We ran r²SCAN+rVV10 on a-Hf0.52Sr0.19Si0.18Zr0.11O1.81 (remark: a learned potential made the glass) and found that its dens. is 6.65 g/cm3. When SrCa3Ni (P-1) is calculated with r²SCAN+rVV10, the G is 9 GPa and the E is 23 GPa. When K2AuPO4 (P2_1/m) is calculated with DFT (r2SCAN), the effective mass of holes in the b direction is 0.18 m0. We ran r²SCAN+U on BaLa3Mn4O12 (Im-3m) and found that its absorption cross section per unit volume of a small sphere in water from 400 to 700 nm is 15 μm²/μm³ and its absorption cross section per unit volume of a small sphere in water from 700 to 1350 nm is 23 μm²/μm³. When Ba4Sr5 (I4/mmm) is calculated with DFT (r2SCAN), the d ln M/d ln V is -0.03 and the B is 9.8 GPa. We ran r²SCAN with HSE06 band edges on the La_Ca defect in calcio-olivine (Ca2SiO4) (site 4c at 0.22 0.25 0.49, in the growth that favours it most) (remark: further charges may be stable) and found that its formation energy (charge +1, Fermi level at VBM) is -3.95 eV. We ran DFT (r2SCAN) on Co3AlSi5 (C2/c) and found that its C46 is -0.8 GPa. We ran r²SCAN+rVV10 with HSE06 band edges on the Si_N defect in C8H8Cu2N8 (P2_1/c) (site 4e at 0.32 0.04 0.6, in equilibrium with the phases into which the crystal would decompose) and found that its formation energy (charge +1, Fermi level at VBM) is 3.51 eV, its formation energy (charge 0, Fermi level at VBM) is 4.48 eV and its formation energy (charge -1, Fermi level at VBM) is 6.43 eV. When LiAgCuCl4 (Imma) is calculated with r²SCAN+U, the principal component of the electric field gradient at the lithium site is -0.049 ×10²¹ V/m², the EFG asymmetry (Li) is 0.00, the magnitude of e²qQ/h at the Li site is 0.047 MHz, the highest NQR transition frequency for Li is 0.024 MHz, the principal component of the electric field gradient at the silver site is -2.29 ×10²¹ V/m² and the EFG asymmetry (Ag) is 0.28. When TiTa2V2B6 (Cmmm) is calculated with DFT (r2SCAN), the G is 237 GPa, the E is 556 GPa, the Poisson ratio is 0.17, the mass per unit volume is 8.96 g/cm3, the B is 284 GPa and the universal anisotropic index is 0.10. We ran r²SCAN+rVV10 on B3 BeS and found that its atomic volume is 14 Å³/atom. When MnPtS4 (C2/m) is calculated with r²SCAN+rVV10, the valence band DOS mass is 1.8 m0, the effective density of states at the valence band edge at 300 K is 6.2e+19 per cm³ and the splitting between the top valence band and the next same-spin band is 0.33 eV. We ran DFT (r2SCAN) on Ca6Au5Bi (Cmmm) and found that its absorption cross section per unit volume of a small sphere in water from 400 to 700 nm is 34 μm²/μm³ and its absorption cross section per unit volume of a small sphere in water from 700 to 1350 nm is 5.8 μm²/μm³. We ran GW (G0W0 from r²SCAN) on LiBeAs (P4/nmm) and found that its calculated min. direct gap is 2.36 eV, its quasi-particle pole strength at the valence band top is 0.79, its renormalisation factor Z at the conduction-band minimum is 0.80, its calculated Eg^SOC is 1.97 eV and its calculated lowest direct energy gap with spin–orbit effects is 2.26 eV. We ran DFT (r2SCAN) on Mg2Rh5InSi2 (P4/mbm) and found that its partial DOS of Rh 4d states at EF per eV and Rh atom is 0.35, its partial DOS of In 5s states at EF per eV and In atom is 0.024, its partial DOS of In 5p states at EF per eV and In atom is 0.31 and its partial DOS of Si 3p states at EF per eV and Si atom is 0.17. When NbMo2CrO6 (R3) is calculated with DFT (r2SCAN) (remark: doubtful), the electronic DOS in a window of about ±0.2 eV centered on the Fermi energy is 0.170 states/eV per atom, the DOS spin polarization near EF is -99.60 % and the highest spin moment of any atom is 2.350 μB.